Computed values

When Al₅InP₄As₂ (P3m1, No. 156) is calculated with HSE, the volume of the conventional unit cell is 265.2 Å³, the number of atoms in the cell is 12 and the volume per atom is 22.10 Å³.
When SnTl₂Se₃ (P-1, No. 2) is calculated with GGA-PBEsol, the cell volume V (Z = 2) is 349.2 Å³.
When brookite (TiO₂) is calculated with GFN1-xTB (tight binding), the volume of the unit cell (Z = 8) is 230.7 Å³ and the volume per atom is 9.611 Å³.
When CsKMg2As2 (P4mm) is calculated with ωB97X, the unit cell volume (6 atoms) is 178.6 Å³.
We ran GGA-PBEsol on orthorhombic perovskite ScLaO₃ and found that its unit cell volume (Z = 4) is 261.6 Å³.
When Al₈Ni₄RhCo (P2/m, No. 10) is calculated with MACE-MPA-0 (machine-learned potential), the volume of the unit cell is 188.9 Å³ and the number of atoms in the cell is 14.
We ran r²SCAN on BaAuNpO6 (C2) and found that its conventional cell volume (Z = 2) is 312.8 Å³.
When GeSi₃ (P-4m2, No. 115) is calculated with r²SCAN, the unit-cell volume (4 atoms) is 82.73 Å³ and the volume per atom is 20.68 Å³.
We ran GGA-PBEsol on W₂Mg₅CaO₁₂ (P-1, No. 2) and found that its unit cell volume (20 atoms) is 217.1 Å³.
We ran GGA-PBE on Ga₃CoPr₈ (P6₃mc, No. 186) and found that its cell volume V is 685.0 Å³ and its number of atoms in the cell is 24.
We ran r²SCAN on NbH3As2O9 (Cc) and found that its volume of the unit cell is 702.0 Å³ and its number of atoms in the cell is 60.
When Sn₂Rb₂O₃ (R-3m, No. 166) is calculated with r2SCAN+rVV10, the conventional cell volume (hexagonal axes) is 476.7 Å³ and the number of formula units Z is 3.